First-principles data

r²SCAN run on Bi₂Ba₄O (No. 107) finished: conventional cell volume (14 atoms) = 529.0 Å³
PBEsol run on Cu2GaBSe4 (I-4) finished: conventional cell volume = 302.7 Å³, number of atoms in the cell = 16
PET-OMat-S (machine-learned potential) run on La3Cu (Imm2) finished: conventional cell volume = 244.7 Å³, number of atoms in the cell = 8
PBE run on V₂ZrP₁₂ (No. 15) finished: conventional cell volume (60 atoms) = 1007 Å³
HSE06 run on AcSrO₂I (No. 107) finished: conventional cell volume = 260.1 Å³, number of formula units Z = 2
revPBE run on GeSi₂O₆ (No. 21) finished: conventional cell volume = 270.6 Å³, number of formula units Z = 2, volume per atom = 15.03 Å³
PBE+D3(BJ)+U run on Hg₄Se₃S (No. 215) finished: conventional cell volume = 228.9 Å³, number of formula units Z = 1
PET-OMat-S (machine-learned potential) run on rock-salt BaO (Fm-3m) finished: conventional cell volume = 176.6 Å³, number of atoms in the cell = 8